r2SCAN meta-GGA gives Mo₂As₂P [Imm2] an average distance from As to its 4 nearest neighbors of 2.506 angstrom.